Computed values

r2SCAN gives Au3Pt2Pd6 (P-1) a closest Pd–Pt contact distance of 2.74 Å, a closest Pd–Pd contact distance of 2.76 Å and a closest Pd–Au contact distance of 2.79 Å. r2SCAN gives Zn2LaBa (P4/mmm) a closest La–Zn contact distance of 3.20 Å and a closest Ba–Zn contact distance of 3.59 Å. r2SCAN predicts that Sr2Mg3In4Al (P-4m2) has a closest Mg–In contact distance of 2.81 Å, a closest In–Al contact distance of 2.88 Å and a closest Sr–In contact distance of 3.54 Å. r2SCAN+rVV10 predicts that C10H16ClNO4 (P2_1/m) has a closest H–N contact distance of 1.03 Å, a closest C–H contact distance of 1.08 Å, a closest C–C contact distance of 1.39 Å and a closest O–Cl contact distance of 1.44 Å. r2SCAN gives In5S5Cl (P2_1/m) a closest In–S contact distance of 2.52 Å and a closest In–Cl contact distance of 2.78 Å. r2SCAN predicts that CaNiPd2Ga4 (R-3m) has a closest Pd–Ga contact distance of 2.52 Å, a closest Ni–Ga contact distance of 2.54 Å and a closest Ca–Ga contact distance of 3.10 Å. r2SCAN+rVV10 predicts that C13H19N5O3 (P-1) has a closest H–N contact distance of 1.03 Å, a closest C–H contact distance of 1.08 Å, a closest C–O contact distance of 1.22 Å and a closest C–N contact distance of 1.31 Å. r2SCAN+rVV10 predicts that VNiCs2S4 (C2/c) has a closest V–S contact distance of 2.16 Å, a closest Ni–S contact distance of 2.23 Å and a closest Cs–S contact distance of 3.45 Å. r2SCAN+U gives CuAgF5 (P-1) a closest Cu–F contact distance of 1.87 Å and a closest Ag–F contact distance of 1.92 Å. r2SCAN gives GaZn2Cu6 (C2/m) a closest Cu–Zn contact distance of 2.48 Å and a closest Cu–Ga contact distance of 2.55 Å. r2SCAN+rVV10 gives Ca3Sb2 (P-3m1) a closest Ca–Sb contact distance of 3.08 Å. r2SCAN+U predicts that Mg30CuSrO32 (P4/mmm) has a closest Mg–O contact distance of 1.94 Å, a closest Cu–O contact distance of 2.06 Å and a closest Sr–O contact distance of 2.30 Å. r2SCAN+rVV10 gives Ca6As2PI3 (C2/m) a closest Ca–P contact distance of 2.85 Å, a closest Ca–As contact distance of 2.90 Å and a closest Ca–I contact distance of 3.36 Å. r2SCAN gives BaSr17 (C2/m) a closest Sr–Sr contact distance of 4.29 Å and a closest Ba–Sr contact distance of 4.31 Å. r2SCAN gives ZnRh4Nb3 (Pmma) a closest Nb–Rh contact distance of 2.68 Å and a closest Rh–Zn contact distance of 2.71 Å. r2SCAN+rVV10 predicts that La2Ge2Bi (Cmmm) has a closest Ge–Ge contact distance of 2.55 Å, a closest Ge–Bi contact distance of 3.01 Å and a closest La–Ge contact distance of 3.17 Å. r2SCAN+rVV10 gives C18H11BF5NO (P-1) a closest C–H contact distance of 1.08 Å, a closest C–O contact distance of 1.32 Å, a closest C–F contact distance of 1.34 Å, a closest C–N contact distance of 1.35 Å, a closest C–C contact distance of 1.36 Å and a closest B–F contact distance of 1.39 Å. r2SCAN predicts that La3Li4Ge4 (Immm) has a closest Ge–Ge contact distance of 2.51 Å, a closest Li–Li contact distance of 2.65 Å, a closest Li–Ge contact distance of 2.69 Å, a closest La–Ge contact distance of 3.17 Å and a closest Li–La contact distance of 3.18 Å. r2SCAN predicts that Pd3NiZrHf2As4 (Pm) has a closest Ni–As contact distance of 2.39 Å, a closest Pd–As contact distance of 2.45 Å, a closest Zr–As contact distance of 2.65 Å and a closest Hf–As contact distance of 2.72 Å. r2SCAN gives Ru5MoSc2B2 (P4/mbm) a closest Ru–B contact distance of 2.21 Å, a closest Mo–Ru contact distance of 2.61 Å and a closest Sc–B contact distance of 2.72 Å. r2SCAN gives AlZnAu2Ca (I-4m2) a closest Au–Al contact distance of 2.59 Å, a closest Au–Zn contact distance of 2.59 Å and a closest Ca–Au contact distance of 3.23 Å. r2SCAN+rVV10 gives C10H13N3O (P-1) a closest H–N contact distance of 1.02 Å, a closest C–H contact distance of 1.09 Å, a closest C–N contact distance of 1.16 Å, a closest C–O contact distance of 1.35 Å and a closest C–C contact distance of 1.39 Å. r2SCAN+U predicts that NpUCl6 (R-3) has a closest Np–Cl contact distance of 2.76 Å and a closest U–Cl contact distance of 2.78 Å. r2SCAN gives Pt2Sr3P4 (C2/m) a closest P–P contact distance of 2.29 Å, a closest Pt–P contact distance of 2.33 Å, a closest Sr–P contact distance of 3.19 Å and a closest Sr–Pt contact distance of 3.19 Å. r2SCAN+U gives RhFeTeO6 (P4_2nm) a closest Te–O contact distance of 1.94 Å, a closest Fe–O contact distance of 1.98 Å and a closest Rh–O contact distance of 2.02 Å. r2SCAN+rVV10 gives K3Rb4O2I3 (Immm) a closest K–O contact distance of 2.64 Å, a closest Rb–O contact distance of 2.68 Å and a closest Rb–I contact distance of 3.71 Å. r2SCAN+rVV10 predicts that Sn3BaS4 (Cmcm) has a closest Sn–S contact distance of 2.56 Å and a closest Ba–S contact distance of 3.11 Å. r2SCAN gives PtPdBaGe2 (I-4m2) a closest Pd–Ge contact distance of 2.51 Å, a closest Pt–Ge contact distance of 2.51 Å and a closest Ba–Ge contact distance of 3.56 Å. r2SCAN+rVV10 predicts that RaCs6I8 (R-3) has a closest Ra–I contact distance of 3.50 Å and a closest Cs–I contact distance of 3.82 Å. r2SCAN+rVV10 gives AgK4Rb3Br8 (C2/m) a closest Ag–Br contact distance of 2.98 Å, a closest K–Br contact distance of 3.21 Å and a closest Rb–Br contact distance of 3.33 Å. r2SCAN+rVV10 gives CdMgSeS (P3m1) a closest Mg–S contact distance of 2.44 Å, a closest Cd–S contact distance of 2.55 Å and a closest Mg–Se contact distance of 2.55 Å. r2SCAN+rVV10 predicts that C13H16BNO2 (C2/c) has a closest C–H contact distance of 1.08 Å, a closest C–N contact distance of 1.17 Å, a closest B–O contact distance of 1.37 Å, a closest C–C contact distance of 1.38 Å and a closest C–O contact distance of 1.47 Å.